Simulation summary

- ScMn2 in Cmcm, (010) surface, ending in Mn over 2 Sc: DFT-r2SCAN tensile surface stress averaged over directions 0.5 N/m